Crystal	Symmetry	Theory	Superconducting critical temperature Tc from the isotropic Eliashberg equations [K]
GaNb6Ge	Pm-3	isotropic Eliashberg theory in r2SCAN	28.9
Zr6ON	P-31c	isotropic Eliashberg theory in r2SCAN	0.0